First-principles data

[r2SCAN+rVV10] Na(100) [Im-3m]/ThSe(100) [Fm-3m] junction: work of separation = 0.472 J m-2, shortest nearest-neighbour distance across the interface = 3.30 Å, contact potential difference Φ(Na) − Φ(ThSe) = -0.0193 eV
[r2SCAN+rVV10] SnSe2(0001) [P-3m1]/AlAs(111)A [F-43m] junction: work of separation = 1.22 J m-2, shortest nearest-neighbour distance across the interface = 2.37 Å, interface dipole = 0.46 eV
[r2SCAN+rVV10] TiTe2(0001) [P-3m1]/CuInS2(101) [I-42d] junction (remark: this method failed a lab check: work of separation): work of separation = 0.249 J m-2
[r2SCAN+rVV10] Rh(111) on Li2O(111) (antifluorite structure) (remark: this method failed a lab check: a work of adhesion's change between two substrates): work of separation = 0.77 J m-2, interfacial work of adhesion (bounded above by 2γ of the metal) = 0.77 J m-2, Young's contact angle = 135 °
[r2SCAN+rVV10] RuO2(100) [P4_2/mnm]/Sc3InN(110) [Pm-3m] junction, coincidence cell 2: work of separation = 4.55 J m-2, shortest nearest-neighbour distance across the interface = 2.01 Å, contact potential difference Φ(RuO2) − Φ(Sc3InN) = 2.92 eV
[r2SCAN+rVV10] CuGaTe2(110) [I-42d]/AgInSe2(110) [I-42d] junction: work of separation = 0.98 J m-2, smallest atom-to-atom distance between the two slabs = 2.41 Å, interface dipole = -0.23 eV
[r2SCAN+rVV10] Im-3m Na(110) on P6/mmm La10Si8O3(10-10): work of separation = 0.839 J m-2, shortest nearest-neighbour distance across the interface = 3.08 Å, contact potential difference Φ(Na) − Φ(La10Si8O3) = -0.0957 eV
[r2SCAN+rVV10] KMgH3(110) [Pm-3m]/CuInO2(11-20) [R-3m] junction: work of separation = 1.55 J m-2, shortest nearest-neighbour distance across the interface = 1.87 Å, interface dipole = 0.41 eV